DFT results

monoclinic CdGeP2O8 (C2/m, no. 12)
functional: r²SCAN
average Bader charge of Cd: 1.48 e
average Bader charge of Ge: 2.68 e
average Bader charge of P: 3.89 e
average Bader charge of O: -1.49 e

SrIn3Al (I4mm)
functional: r²SCAN
average Bader charge of Sr: 1.41 e
average Bader charge of In: -0.62 e
average Bader charge of Al: 0.44 e